[r²SCAN+rVV10] Ge2Sb2Te5 (0001) covered by MgTiO3 (0001): work of interfacial separation = 0.412 J/m², shortest nearest-neighbour distance across the interface = 2.91 Å, potential step due to the interface dipole = -0.765 eV
[r²SCAN+rVV10] BaMoO3 (100) covered by Cr (100): work of interfacial separation = 4.86 J/m², shortest nearest-neighbour distance across the interface = 1.92 Å, contact potential V_c = 0.576 eV
[r²SCAN+rVV10] film of Bi (0001) on Al2O3 (100) (β-gallia type) (remark: this method failed a lab check: a work of adhesion's change between two substrates): work of separation (WoS) = 0.29 J/m², work of adhesion (limited to the metal's work of cohesion) = 0.29 J/m²
[r²SCAN+rVV10] Fm-3m TiN(100) on Fm-3m MgO(100) (remark: this method failed a lab check: work of separation): work of interfacial separation = 2.51 J/m²
[r²SCAN+rVV10] Fm-3m Pd(110) on I-42d AgInTe2(110) (remark: this method failed a lab check: work of separation): work of interfacial separation = 2.46 J/m²
[r²SCAN+rVV10] As2Te3 (100) covered by NiGe (101) (remark: this method failed a lab check: work of separation): work of interfacial separation = 0.808 J/m²
[r²SCAN+rVV10] Pm-3n V3Sn(110) on I-42d CuInSe2(110) (remark: this method failed a lab check: work of separation): work of interfacial separation = 2.82 J/m²
[r²SCAN+rVV10] TlAlF4 (001) covered by SrCaSi (001): work of interfacial separation = 0.627 J/m², shortest nearest-neighbour distance across the interface = 2.44 Å, potential step due to the interface dipole = 0.0946 eV
[r²SCAN+rVV10] Hf (0001) covered by Ni3P (101): work of interfacial separation = 4.49 J/m², shortest nearest-neighbour distance across the interface = 2.47 Å, contact potential V_c = 0.37 eV
[r²SCAN+rVV10] Mo3B2 (110) covered by Hf (0001): work of interfacial separation = 6.13 J/m², shortest nearest-neighbour distance across the interface = 2.46 Å, contact potential V_c = -0.49 eV
[r²SCAN+rVV10] InGaSb2 (100) [zincblende (110)] covered by SrSnO3 (001): work of interfacial separation = 1.03 J/m², shortest nearest-neighbour distance across the interface = 1.89 Å, potential step due to the interface dipole = -0.56 eV
[r²SCAN+rVV10] Pm-3m BaZrO3(100) on Pnma Ca2Si(100): work of interfacial separation = 1.78 J/m², shortest nearest-neighbour distance across the interface = 2.36 Å, potential step due to the interface dipole = 0.02 eV
[r²SCAN+rVV10] Fm-3m PtIn2(111) on Cmcm TaB(010): work of interfacial separation = 3.40 J/m², shortest nearest-neighbour distance across the interface = 2.35 Å, contact potential V_c = -0.13 eV
[r²SCAN+rVV10] Fm-3m Ir(100) on P63/mmc MnAs(10-10), fit 2: work of interfacial separation = 3.35 J/m², shortest nearest-neighbour distance across the interface = 2.30 Å, contact potential V_c = 0.828 eV
[r²SCAN+rVV10] Al (110) covered by SrMg (110): work of interfacial separation = 1.49 J/m², shortest nearest-neighbour distance across the interface = 2.80 Å, contact potential V_c = -1.33 eV
[r²SCAN+rVV10] IrP3 (110) covered by HfGeTe4 (010): work of interfacial separation = 0.75 J/m², shortest nearest-neighbour distance across the interface = 2.59 Å, potential step due to the interface dipole = 0.22 eV
[r²SCAN+rVV10] Gd2O3 (110) covered by ScSi (001) (remark: this method failed a lab check: work of separation): work of interfacial separation = 1.58 J/m²
[r²SCAN+rVV10] B6As (0001) covered by cubic GaN (111)B, lattice match 3: work of interfacial separation = 5.36 J/m², shortest nearest-neighbour distance across the interface = 1.53 Å, potential step due to the interface dipole = 0.637 eV
[r²SCAN+rVV10] R-3m Pt2Te3(0001) on P-3m1 SnSe2(0001) (remark: this method failed a lab check: work of separation): work of interfacial separation = 0.34 J/m²
[r²SCAN+rVV10] film of NiAl (110) on scheelite-type LiYF4 (112) (remark: this method failed a lab check: a work of adhesion's change between two substrates): work of separation (WoS) = 0.48 J/m², work of adhesion (limited to the metal's work of cohesion) = 0.48 J/m², Young contact angle θ_Y = 140 degrees
[r²SCAN+rVV10] BaS (100) covered by Pt2Si (100) (remark: this method failed a lab check: work of separation): work of interfacial separation = 0.98 J/m²
[r²SCAN+rVV10] KNO3 (11-20) covered by PtSe2 (0001) (remark: this method failed a lab check: work of separation): work of interfacial separation = 0.219 J/m²
[r²SCAN+rVV10] IrP3 (110) covered by Ag (110), lattice match 2 (remark: this method failed a lab check: work of separation): work of interfacial separation = 1.86 J/m²
[r²SCAN+rVV10] Fm-3m CaF2(111) on C2/m ZnV2O6(001): work of interfacial separation = 0.72 J/m², shortest nearest-neighbour distance across the interface = 2.05 Å, potential step due to the interface dipole = -0.73 eV